Calculated properties

Formula & Space group & Theory & Result \\
\hline
BiFe2PaO8 & I-4m2 & r2SCAN+U & resistivity times mean free path along worst axis 343 ×10⁻¹⁶ Ω m²; spin polarisation of current 58 % \\
CoPt$_{2}$ & I4/mmm, tetragonal & r²SCAN & resistivity times mean free path along worst axis 14.0 ×10⁻¹⁶ Ω m²; spin polarisation of current 35 % \\
AlAu$_{3}$ & Immm, orthorhombic & r²SCAN & resistivity times mean free path along worst axis 18.7 ×10⁻¹⁶ Ω m² \\
ErMo2Al4 & I4/mmm & r²SCAN & resistivity times mean free path along worst axis 23.7 ×10⁻¹⁶ Ω m² \\
CaRhGa5 & P4/mmm & r²SCAN & resistivity times mean free path along worst axis 19.6 ×10⁻¹⁶ Ω m² \\
AuMg$_{3}$Sr & P2$_{1}$/m, monoclinic & r²SCAN & resistivity times mean free path along worst axis 21.2 ×10⁻¹⁶ Ω m² \\
CuSe$_{2}$Zn & R3m, rhombohedral & r²SCAN & resistivity times mean free path along worst axis 24.9 ×10⁻¹⁶ Ω m² \\
As$_{2}$Ca$_{4}$N & I4/mmm, tetragonal & r²SCAN & resistivity times mean free path along worst axis 45.7 ×10⁻¹⁶ Ω m² \\
Cu3Mn3Te2O16 & Cm & r2SCAN+U & resistivity times mean free path along worst axis 762 ×10⁻¹⁶ Ω m²; spin polarisation of current 100 % \\
B$_{2}$CCe & R$\bar{3}$m, rhombohedral & r²SCAN & resistivity times mean free path along worst axis 52.9 ×10⁻¹⁶ Ω m² \\
MgSc$_{2}$Zr$_{5}$ & Amm2, orthorhombic & r²SCAN & resistivity times mean free path along worst axis 26.0 ×10⁻¹⁶ Ω m²; spin polarisation of current 4 % \\
Hf$_{4}$Se & I$\bar{4}$2d, tetragonal & r²SCAN & resistivity times mean free path along worst axis 84.3 ×10⁻¹⁶ Ω m² \\
MAB phase Mo2AlB2 & Cmmm & r²SCAN & resistivity times mean free path along worst axis 29.8 ×10⁻¹⁶ Ω m² \\
AsCu$_{14}$Pd & Amm2, orthorhombic & r²SCAN & resistivity times mean free path along worst axis 13.3 ×10⁻¹⁶ Ω m² \\
Ag$_{6}$AuIn$_{2}$ & C2/m, monoclinic & r²SCAN & resistivity times mean free path along worst axis 11.9 ×10⁻¹⁶ Ω m² \\
MgIrSb & Pnma & r²SCAN & resistivity times mean free path along worst axis 19.7 ×10⁻¹⁶ Ω m² \\
BiMg$_{15}$ & P$\bar{6}$m2, hexagonal & r²SCAN & resistivity times mean free path along worst axis 17.3 ×10⁻¹⁶ Ω m² \\
DyCr4Al8 & I4/mmm & r²SCAN & resistivity times mean free path along worst axis 60.4 ×10⁻¹⁶ Ω m² \\
MnRuZr$_{2}$ & P4/mmm, tetragonal & r²SCAN & resistivity times mean free path along worst axis 15.4 ×10⁻¹⁶ Ω m² \\
InMg$_{2}$Pd$_{2}$Sc$_{5}$ & P4/mbm, tetragonal & r²SCAN & resistivity times mean free path along worst axis 32.4 ×10⁻¹⁶ Ω m² \\
Zr6RuRh5 & Cmmm & r²SCAN & resistivity times mean free path along worst axis 9.99 ×10⁻¹⁶ Ω m² \\
praseodymium monosilicide & Pnma, orthorhombic & r²SCAN & resistivity times mean free path along worst axis 32.6 ×10⁻¹⁶ Ω m² \\
AuCoPa & Cmcm, orthorhombic & r²SCAN & resistivity times mean free path along worst axis 53.3 ×10⁻¹⁶ Ω m² \\
As$_{2}$Ni$_{6}$P$_{4}$Sr$_{3}$ & Immm, orthorhombic & r²SCAN & resistivity times mean free path along worst axis 25.8 ×10⁻¹⁶ Ω m² \\